Computed values

Bi2AuAg2Cs3 (C2/m) was studied in GGA-PBE, where its net moment equals 0.00 μB/formula unit.